DFT results

| formula | space group | theory | remark | result |
|---|---|---|---|---|
| tetragonal Ag$_{4}$SnTe$_{5}$ | No. 87 | r2SCAN+rVV10 | - | spectral width of the indefinite-permittivity range 0.00 eV; average interband ε₂ between 800 and 2500 nm 26 |
| trigonal K$_{6}$OS$_{2}$ | No. 164 | mBJ | doubtful | hole eff. mass (directional harmonic avg.) 6.275 m₀ |